Simulation summary

formula & space group & functional & DOS at E$_{F}$ [per eV per atom] \\
\hline
Fe2 Si2 Sr1 & Fddd & r2SCAN & 0.45 \\
Co4 Si4 Y3 & Immm & r2SCAN & 0.51 \\
Au1 La2 Pd2 & Cmmm & r2SCAN & 0.68 \\
Ti2Nb3Pd & P-1 & r2SCAN & 0.89 \\
Ga5 Ru6 Zr1 & Cmmm & r2SCAN & 0.78 \\
In1 Ru1 Ti2 & P4/mmm & r2SCAN & 0.85 \\
MgRuSn & Imma & r2SCAN & 0.41 \\
Al3 Cr1 Sc2 & P6$_{3}$/mmc & r2SCAN & 0.31 \\